DFT results

With DFT (r2SCAN), we obtain for MgEu4Sr (P4/mmm) (lattice fixed to that of SrCa4Mg) a Hill shear modulus of 9.04 GPa, a Hill-averaged Young's modulus of 22.79 GPa, a single-crystal elastic constant C11 of 28.57 GPa, a single-crystal elastic constant C12 of 4.09 GPa, a single-crystal elastic constant C13 of 13.85 GPa and a single-crystal elastic constant C33 of 22.90 GPa. Calculations on Ga3O3N (P1) with DFT (r2SCAN) yield a hole effective mass at 3° from the c axis of 7.4 m_0. Calculations on non-crystalline Si73H27 (2.288 g/cm3) with r²SCAN+rVV10 (remark: a learned potential made the glass) yield an amorphous limit of thermal conductivity (Cahill–Pohl) at 300 K of 1.2 W/m·K, a high-temperature amorphous limit of thermal conductivity (Cahill–Pohl) of 1.4 W/m·K, a longitudinal acoustic velocity of 7.42 km/s and a transverse sound velocity of 4.14 km/s. Calculations on LiP (P21/c) with HSE06+SOC yield an intrinsic Seebeck coefficient along the second most conductive axis at 900 K of 600 μV/K and an intrinsic S at T = 900 K along the principal axis with the smallest σ of -482 μV/K. With DFT (r2SCAN), we obtain for the CuLa3O2S3 (100) surface (Pnma) (S-terminated, with LaO beneath) a theoretical surface band gap of 1.23 eV. With DFT (r2SCAN), we obtain for Al5IrCa (P4/mmm) a Bader volume averaged over Ca sites of 12.5 Å3, a Bader volume averaged over Ir sites of 42.2 Å3 and a Bader volume averaged over Al sites of 14.5 Å3. With DFT (r2SCAN), we obtain for Al9Fe4 (P4/mmm) a maximum spin polarization of the current over all directions of 16 %, a max. AM spin splitting of 0.49 eV, an average altermagnetic spin splitting of 0.069 eV and an altermagnetic (AM) stabilisation energy ΔE = min(E_non-AM) − min(EAM) of 60.8 meV per magnetic atom. With r²SCAN+rVV10, we obtain for the ordered Sn0.5Ge0.5Se (001) surface (Pmn21) a surface energy σ of 0.36 J/m^2. Calculations on RbHgI (P4/nmm) with r²SCAN+rVV10 yield a CBM effective mass of 0.40 m_0. With hybrid DFT (HSE06), we obtain for a W antisite on the N site (W_N) in WMg3N4 (Pmn21) (site at 0 0.83 0.14, multiplicity 2, Wyckoff letter a) (remark: further charges may be stable) a (−3/−2) triple acceptor level above the valence band of 4.69 eV and a (−3/−2) triple acceptor level below the conduction band of 0.13 eV. With HSE06+SOC, we obtain for electrons in open-framework Si (Si24) (Cmcm) an absolute Seebeck coefficient S(T = 600 K) at doping level N = 1e+18 cm⁻³ of -589 μV/K, an absolute Seebeck coefficient S(T = 600 K) at doping level N = 1e+19 cm⁻³ of -391 μV/K, an absolute Seebeck coefficient S(T = 600 K) at doping level N = 1e+20 cm⁻³ of -197 μV/K and an absolute Seebeck coefficient S(T = 600 K) at doping level N = 1e+21 cm⁻³ of -61 μV/K. Calculations on Y3Sb5O12 (I-43m) with DFT (r2SCAN) yield a G of 47 GPa and an elastic modulus (E) of 116 GPa. Calculations on a neutral Zr vacancy in ZrNb5N6 (P-6m2) (48-atom cell) with HSEsol yield a DOS near EF (about ±0.4 eV) of 0.186 states/eV per atom. With DFT (r2SCAN), we obtain for Sc6Co5Ir (Cmmm) a 11 component of the elastic stiffness tensor in Voigt notation of 198 GPa, a 12 component of the elastic stiffness tensor in Voigt notation of 75.7 GPa, a 13 component of the elastic stiffness tensor in Voigt notation of 59.8 GPa, a 22 component of the elastic stiffness tensor in Voigt notation of 194 GPa, a 23 component of the elastic stiffness tensor in Voigt notation of 59.6 GPa and a 33 component of the elastic stiffness tensor in Voigt notation of 213 GPa. Calculations on BiN2F5 (Immm) with r²SCAN+D3(BJ) yield a unit-cell parameter a of 4.278 Å, a calculated density of 3.908 g/cm^3, an average nearest-neighbor distance of 1.767 Å, a minimum distance from F to its nearest neighbors of 1.963 Å and a longest F bond length in the first coordination shell of 2.139 Å. Calculations on TaRuSr2O6 (Fm-3m) with DFT (r2SCAN) yield a Fermi-level DOS including spin-orbit effects of 0.31 per eV per atom.